Calculated properties

Formula, Symmetry, Method, Result
monoclinic InAl₃AsSb₃, "Cm, monoclinic", DFT-r2SCAN, conventional cell volume 463.3 Å³; number of formula units Z 2; volume per atom 28.96 Å³
monoclinic BiSbTe₂I₂, "Pm, monoclinic", MACE-MPA-0+D3(BJ) (machine-learned potential), cell volume 216.2 Å³; number of atoms in the cell 6
tetragonal Ba₂FeNbO₆, "P4/mmm, tetragonal", DFT (LDA), unit cell volume (10 atoms) 126.7 Å³
hexagonal ordered In₀.₅Ga₀.₅S, "P-6m2, hexagonal", SevenNet-l3i5+D3(BJ) (machine-learned potential), unit cell volume (8 atoms) 192.6 Å³